formula & symmetry & case & functional & remark & result \\
\hline
Na2CrPa2Se6 & P-1 & - & r²SCAN+rVV10 shifted to the HSE06 gap & - & calculated absorption onset energy minus bandgap 0.02 eV; direct optical absorption onset E$_{onset}$ at 10 μm⁻¹ 3.43 eV; direct absorption coefficient at 589 nm 5.2 per μm; ideal solar conversion efficiency of a 0.5 micron thick PV cell without phonon-assisted absorption 20.8 % \\
LaAuGe & P-6m2 & As substituting for Ge, 1 in 12 & r²SCAN+SOC & doubtful: it includes the strain energy of another functional's geometry & substitutional energy -0.77 eV \\
SrCdInBr5 & C2/c & - & r²SCAN+rVV10 & - & closest Cd–Br contact distance 2.61 angstrom; closest Sr–Br contact distance 2.94 angstrom; closest In–Br contact distance 3.06 angstrom \\
BaSrPtGe & R3m & - & r²SCAN+rVV10 & - & imaginary part of the interband dielectric function at 0.5 eV 47; imaginary part of the interband dielectric function at 0.75 eV 45; imaginary part of the interband dielectric function at 1 eV 25; imaginary part of the interband dielectric function at 1.25 eV 19; imaginary part of the interband dielectric function at 1.5 eV 13; imaginary part of the interband dielectric function at 2 eV 6.8 \\
D022 VPt3 & I4/mmm & - & r2SCAN meta-GGA & - & bulk modulus B$_0$ 257 GPa \\
Ta$_5$Se$_2$ & I4/mmm, no. 139 & - & r²SCAN+rVV10 & - & exfoliation energy 34.4 meV/Å²; exfoliation energy per atom 55 meV per atom; monolayer density of states at the Fermi level 0.75 per eV per atom; monolayer work function 3.90 eV; vertical distance between the top and bottom atoms of a layer 8.93 angstrom \\
Ti$_2$CoGa$_2$ & I4$_1$/amd, no. 141 & - & r2SCAN meta-GGA & - & volume scaling exponent of the magnetic moment 3.58; bulk modulus B 140 GPa \\
Ba$_2$LaPd$_4$Sn$_3$ & P-4m2, no. 115 & - & r2SCAN meta-GGA & - & La quadrupolar coupling constant C$_Q$ (absolute value) 119 MHz; position of the highest-frequency peak in the lanthanum NQR spectrum 25.4 MHz \\